Computed values

Q: What does r2SCAN+rVV10 give for CsNa2I3 (space group Immm)?
A: The ΔE(VB1–VB2) is 0.00 eV.

Q: What does r2SCAN+rVV10 give for Tl2SnIBrCl2 (space group I4mm)?
A: The ΔE(VB1–VB2) is 2.38 eV.

Q: What does DFT-r2SCAN give for NaCd2AlS4 (sodium cadmium aluminum sulfide) (space group I-42m)?
A: The ΔE(VB1–VB2) is 0.17 eV.

Q: What does r2SCAN+rVV10 give for C14H10CdN6O6 (space group C2/c)?
A: The ΔE(VB1–VB2) is 0.00 eV.

Q: What does r2SCAN+rVV10 give for Ba2ZrS4 (barium zirconium sulfide) (space group P21/m)?
A: The ΔE(VB1–VB2) is 0.05 eV.

Q: What does DFT-r2SCAN give for SrCa5O6 (strontium calcium oxide) (space group C2/m)?
A: The ΔE(VB1–VB2) is 0.00 eV.

Task: estimate the DFT-r2SCAN result for BaScHO2 (space group P3221).
Answer: ΔE(VB1–VB2) 0.32 eV

Task: estimate the DFT-r2SCAN result for LiRa2AtO6 (space group Fm-3m).
Answer: ΔE(VB1–VB2) 0.00 eV